Calculated properties

Formula; Symmetry; System; Method; Result
HfNbRh6; P4/mmm; -; BEEF-vdW; density of states within about 0.4 eV of the Fermi level 0.769 states/eV per atom
Sr4Sc4In3Ga; I4mm; +1% uniaxial strain along [110]; r²SCAN; "density of states within about 0.4 eV of the Fermi level 0.593 states/eV per atom; energy relative to the unstrained cell 0.588 meV/atom; uniaxial stress, positive in tension 0.628 GPa"
Nb-W-Mo compound NbW5Mo2; I4/mmm, no. 139; -; r²SCAN; density of states within about 0.4 eV of the Fermi level 0.418 states/eV per atom
MgCd2InPd6Si2; R3m, no. 160; -; r²SCAN; "density of states within about 0.4 eV of the Fermi level 0.342 states/eV per atom; highest zone-centre vibration of the computed cell 413.0 cm⁻¹"